| compound | space group | case | theory | remark | result |
|---|---|---|---|---|---|
| Co4 Nb1 Ta4 W2 Zr1 | Amm2 | - | DFT (PBEsol) | - | lowest optical phonon at the zone centre (negative if imaginary) 86.92 cm⁻¹ |
| Ca3Bi2 | R-3c | - | r²SCAN+rVV10 | - | volume 38.5 Å³/atom |
| B2 O4 Sr1 | P2$_{1}$/c | p-type transport | r²SCAN + spin-orbit coupling | The holes are so heavy that they may hop rather than move in bands, which the calculation assumes | highest power factor over relaxation time (300 K) 11 ×10¹⁰ W/(m K² s); highest power factor over relaxation time (600 K) 12 ×10¹⁰ W/(m K² s); highest power factor over relaxation time (900 K) 12 ×10¹⁰ W/(m K² s) |
| Ag1 Co1 F5 | C2/m | - | r²SCAN+U | - | mean electron mass 4.80 m_e |
| Al8 Fe9 Sc2 | R-3m | - | DFT (r2SCAN) | - | magnetisation 0.74 T; spin polarisation at Fermi level -25 % |
| C3 Hg2 Sc4 | P-3m1 | spin polarisation off | DFT (r2SCAN) | - | energy of formation -0.50 eV/atom |
| Ag3 Nb1 Se2 Te2 | Cmm2 | Nb$_{\mathrm{Te}}$[0] defect, 32-atom supercell, referenced to the pure elements | WC | doubtful: it includes the strain energy of another functional's geometry | defect formation energy 5.37 eV |
| Mg2 P2 Rh5 Zn1 | P4/mbm | - | DFT (r2SCAN) | - | plasma frequency 3.32 eV; rms Fermi velocity 4.79 ×10⁵ m/s; resistivity times mean free path 23.4 ×10⁻¹⁶ Ω m²; lowest plasma frequency 2.09 eV; highest plasma frequency 4.94 eV; resistivity times mean free path along best axis 11.6 ×10⁻¹⁶ Ω m² |